{"formula": "Sc2FeAuC", "sg": "P4/mmm", "xc": "r2SCAN", "reflectivity at 450 nm [%]": 43, "reflectivity at 550 nm [%]": 47, "reflectivity at 633 nm [%]": 44, "reflectivity at 650 nm [%]": 44}
{"formula": "Sc8C4N", "sg": "R-3m", "xc": "r2SCAN", "reflectivity at 450 nm [%]": 33, "reflectivity at 550 nm [%]": 42, "reflectivity at 633 nm [%]": 40, "reflectivity at 650 nm [%]": 39}
{"formula": "Mg8Sn4Bi", "sg": "Pm-3m", "xc": "r2SCAN", "reflectivity at 450 nm [%]": 65, "reflectivity at 550 nm [%]": 53, "reflectivity at 633 nm [%]": 50, "reflectivity at 650 nm [%]": 50}
{"formula": "VCo2Ir", "sg": "P4/mmm", "xc": "r2SCAN", "reflectivity at 450 nm [%]": 67, "reflectivity at 550 nm [%]": 69, "reflectivity at 633 nm [%]": 67, "reflectivity at 650 nm [%]": 67}